Q: What does r2SCAN meta-GGA give for GaPt(001) surface [Pnma]?
A: The surface energy per unit area is 1.06 J m-2.

Q: What does r2SCAN meta-GGA give for Pt hopping between interstitial positions in ordered zinc-blende Si0.5Ge0.5 [F-43m] (net charge 0)?
A: The migration barrier in all three dimensions is 0.56 eV.

Task: estimate the DFT-LDA result for Te substituting for Sb (site 2 of 3) in InGa3AsSb3 [Pm] (1 in 12) (remark: doubtful: it includes the strain energy of another functional's geometry).
Answer: energy of substitution -0.06 eV

Q: What does r2SCAN shifted to the HSE06 gap give for clinohedrite (CaZnSiO4·H2O)?
A: The E_onset (direct absorption, α = 1/μm) is 6.14 eV, the computed offset of the absorption onset above the band gap is 0.53 eV, the E_onset (direct absorption, α = 10/μm) is 6.64 eV, the α at 589 nm (direct transitions only) is 0.00 per μm and the theoretical maximum power conversion efficiency of a 0.5 μm thick solar cell from direct absorption is 0.0 %.